Simulation summary

Ga<sub>7</sub>AsN<sub>8</sub> (Cm) | r²SCAN+rVV10 | total magnetic moment per formula unit 0.00 μ_B
Sc6Ni2Ru (Immm) | r²SCAN (remark: the magnetic order is undecided) | total magnetic moment per formula unit 0.58 μ_B
Co<sub>3</sub>AuSn<sub>2</sub> (P-3m1) | LDA (remark: another spin order may be lower) | magnetic moment 1.34 μB per formula unit
ScCrGe2 (Cmcm) | GGA-PBEsol (remark: another spin order may be lower) | magnetic moment per formula unit 1.61 μB
Ag<sub>4</sub>MnCoAl<sub>2</sub>S<sub>8</sub> (C2) | r²SCAN (remark: another spin order may be lower) | total magnetic moment 6.10 μB/formula unit
W5Si3-type Cr<sub>5</sub>Si<sub>3</sub> | r²SCAN (remark: in its own antiferromagnetic order) | magnetic moment 0.00 μB per formula unit
Nb<sub>3</sub>V<sub>2</sub>Ge (C2/c) | r²SCAN | net magnetic moment 0.01 μB/formula unit
LaRh<sub>4</sub>Sn<sub>12</sub> (Im-3) | r²SCAN | magnetic moment 0.00 μB per formula unit